crystal  space group  theory  remark  result
Mg2Sn2PAs3  Cc  r2SCAN  -  volume of the unit cell 863.4 Å³; number of formula units Z 4; volume per atom 26.98 Å³
B2 CoFe  Pm-3m  PBE  -  unit cell volume (Z = 1) 23.17 Å³
bcc silver  -  r2SCAN  -  unit cell volume 35.00 Å³; number of atoms in the cell 2
CaY2Ga2  P4/mbm  r2SCAN  -  unit cell volume (10 atoms) 258.1 Å³
tin(II) thiocyanate (Sn(SCN)2)  P-1  r2SCAN+rVV10  -  volume of the unit cell 272.9 Å³; number of formula units Z 2
LiIn2AsS2  I-4m2  GAM  -  cell volume 312.2 Å³; number of formula units Z 2; volume per atom 26.01 Å³
CuGaTe2  R3m  rev-vdW-DF2  -  unit cell volume (hexagonal axes, Z = 3) 279.9 Å³; volume per atom 23.33 Å³
SrCa2LiN  P4/mmm  LAK  -  unit cell volume (5 atoms) 135.7 Å³; volume per atom 27.15 Å³
TaWS2Te2  P3m1  rev-vdW-DF2  -  cell volume 137.6 Å³; number of formula units Z 1; volume per atom 22.93 Å³
LaYO3  P3m1  SevenNet-0 (machine-learned potential)  -  unit cell volume 76.48 Å³; number of formula units Z 1
CaScLiS3  C2/m  PET-MAD-S 1.6 (machine-learned potential)  -  unit-cell volume (24 atoms) 468.1 Å³; volume per atom 19.50 Å³
Ba2TlVO6  R-3  HSE06  doubtful  unit cell volume (hexagonal axes) 413.2 Å³; number of formula units Z 3